Calculated properties

formula & symmetry & theory & result \\
\hline
cubic ZnNi$_4$Sc & F$\bar{4}$3m, cubic & DFT-PBEsol & unit-cell volume 295.6 Å³; number of formula units Z 4 \\
tetragonal Fe$_4$ScAs$_2$ & P4$_2$/mnm, tetragonal & DFT-PBEsol & unit-cell volume 179.1 Å³; number of atoms in the cell 14 \\
rhombohedral NiIr$_4$ & R$\bar{3}$m, rhombohedral & r2SCAN+rVV10 & unit-cell volume (hexagonal axes, 15 atoms) 201.8 Å³ \\
GeH3Cl & Cmc21 & HSE06+D3 & unit-cell volume 340.4 Å³; number of atoms in the cell 20 \\
tetragonal NbSiSe & P4/nmm, tetragonal & r2SCAN+D3(BJ) & unit-cell volume (6 atoms) 109.3 Å³ \\
trigonal Ti$_{14}$Ba$_3$N$_{21}$ & P3, trigonal & DFT-r2SCAN & unit-cell volume (Z = 1) 492.9 Å³; volume per atom 12.97 Å³ \\
rhombohedral InY$_2$Se & R$\bar{3}$m, rhombohedral & r2SCAN+rVV10 & unit-cell volume (hexagonal axes) 315.6 Å³; number of atoms in the cell 12; volume per atom 26.30 Å³ \\
Ba2HgZnO4 & P4/mmm & MACE-MPA-0 (machine-learned potential) & unit-cell volume 155.2 Å³; number of formula units Z 1 \\
trigonal Al$_3$PAs$_2$ & P$\bar{3}$m1, trigonal & DFT-HSE06 & unit-cell volume 103.9 Å³; number of formula units Z 1 \\
RaTeI & P4bm & DFT-r2SCAN & unit-cell volume 1040 Å³; number of atoms in the cell 24 \\
orthorhombic MgSrGe$_3$ & Cmcm, orthorhombic & DFT-PBEsol & unit-cell volume 458.4 Å³; number of formula units Z 4 \\
monoclinic CoSi & P2$_1$/c, monoclinic & DFT-r2SCAN & unit-cell volume (24 atoms) 252.5 Å³ \\
LiCaMgSiN3 & C2/m & r2SCAN+rVV10 & unit-cell volume (Z = 4) 321.2 Å³; volume per atom 11.47 Å³ \\
tetragonal Cu$_2$MgO$_4$ & I4$_1$/a, tetragonal & r2SCAN+D3(BJ) & unit-cell volume (Z = 4) 264.6 Å³ \\
tetragonal LiNaBa$_2$Te$_2$F$_2$ & P$\bar{4}$m2, tetragonal & DFT-PBEsol & unit-cell volume 204.9 Å³; number of formula units Z 1; volume per atom 25.61 Å³ \\
Ti2CN & R-3m & CHGNet 0.3.0 (machine-learned potential) & unit-cell volume (hexagonal axes) 237.4 Å³; number of formula units Z 6 \\
rhombohedral YCa$_3$O$_4$ & R$\bar{3}$m, rhombohedral & DFT-r2SCAN & unit-cell volume (hexagonal axes) 329.5 Å³; number of formula units Z 3 \\
hcp Cd & - & revPBE+D3 & unit-cell volume (2 atoms) 41.60 Å³; volume per atom 20.80 Å³ \\
orthorhombic Ca$_2$RaF$_6$ & Immm, orthorhombic & DFT-HSE06 & unit-cell volume 292.1 Å³; number of atoms in the cell 18 \\
inverse Heusler CoMn$_2$Si & F$\bar{4}$3m, cubic & DFT-r2SCAN & unit-cell volume 179.2 Å³; number of formula units Z 4 \\
monoclinic Co$_2$Fe$_{13}$ & C2/m, monoclinic & DFT-r2SCAN & unit-cell volume (Z = 2) 347.4 Å³ \\
ZnHg4SSeTe3 & Cm & r2SCAN+D4 & unit-cell volume 602.3 Å³; number of formula units Z 2 \\
rhombohedral Hf$_2$ScLiO$_6$ & R3, rhombohedral & SevenNet-0+D3(BJ) (machine-learned potential) & unit-cell volume (hexagonal axes, 30 atoms) 351.6 Å³ \\
MnP-type CoAs & - & DFT-PBEsol & unit-cell volume 102.8 Å³; number of atoms in the cell 8 \\